Simulation summary

* film of Ni3Sn4(001) on BaHI(001): r²SCAN+rVV10 (remark: this method failed a lab check: work of separation) work of separation (WoS) 0.30 J m⁻²
* film of WC(11-20) on ScNi2(111): r²SCAN+rVV10 work of separation (WoS) 4.52 J m⁻², d_min (film–substrate) 1.98 Å, contact potential difference Φ(film) − Φ(substrate) -0.09 eV
* film of LaSb5O12(10-11) on InSe(0001) (P63/mmc): r²SCAN+rVV10 work of separation (WoS) 0.193 J m⁻², d_min (film–substrate) 3.06 Å, interface dipole potential 0.115 eV
* film of InAs(110) on CuInSe2(110): r²SCAN+rVV10 interfacial separation energy per unit area 1.21 J m⁻², closest approach of atoms across the junction 2.34 Å, interface dipole energy -0.24 eV
* film of Bi(0001) on CaMg2As2(0001): r²SCAN+rVV10 (remark: this method failed a lab check: work of separation) work of separation (WoS) 0.45 J m⁻²
* I4mm Pb2ZrTiO6(100) [perovskite (110)] on Fm-3m PbTe(110): r²SCAN+rVV10 work of separation (WoS) 0.631 J m⁻², d_min (film–substrate) 2.31 Å, interface dipole potential -0.957 eV
* film of Pt(100) on TaN(10-11) (P-6m2), coincidence cell 4: r²SCAN+rVV10 work of separation (WoS) 5.90 J m⁻², d_min (film–substrate) 2.60 Å, contact potential difference Φ(film) − Φ(substrate) 1.57 eV
* film of Nb2Se(100) on Rb2P3(001): r²SCAN+rVV10 (remark: this method failed a lab check: work of separation) work of separation (WoS) 0.321 J m⁻²